{"formula": "ScCoPt2", "sg": "No. 123", "xc": "DFT-r2SCAN", "energy above hull [meV/atom]": 62, "cohesive energy [eV/atom]": 5.88, "states at Fermi level [per eV per atom]": 0.34, "unenhanced Sommerfeld coefficient [mJ/(mol K²)]": 3.16, "density [g/cm³]": 13.59, "formation energy with spin-orbit coupling [eV/atom]": -0.831}